First-principles data

Sc3SbTe2 (C2/c) by GGA-PBEsol → unit-cell volume (24 atoms) 589.0 Å³
Ba3Mo2O9 (R-3c) by PET-OMAD-S (machine-learned potential) → unit-cell volume (hexagonal axes, 84 atoms) 1210 Å³